Calculated properties

Sr2AlSnSe5 (space group #36); r2SCAN+rVV10; unit cell volume: 956.2 Å³; number of formula units Z: 4
Li4Zn4AsP3 (space group #215); SCAN; cell volume V: 189.3 Å³; number of formula units Z: 1
Na2PtH4 (space group #139); r2SCAN+rVV10; unit cell volume (14 atoms): 174.2 Å³
Pt2NiAg2Cu7 (space group Pmm2); LDA; cell volume (Z = 1): 148.7 Å³; volume per atom: 12.39 Å³
Y3ScAl4 (space group Im-3m); r²SCAN; unit cell volume: 357.8 Å³; number of atoms in the cell: 16
HfSi5N8 (space group F-43m); GFN1-xTB (tight binding); unit cell volume: 541.6 Å³; number of formula units Z: 4
KHSeO3 (space group P-1); r²SCAN; cell volume V: 170.9 Å³; number of atoms in the cell: 12
VRhAs (space group P-62m); r²SCAN; volume of the conventional unit cell: 132.5 Å³; number of atoms in the cell: 9